According to r²SCAN+U, As₄Ba₂Fe₂O₁₁ in No. 140 (remark: without LO-TO splitting) has an ω_max(Γ) of 879 cm^-1.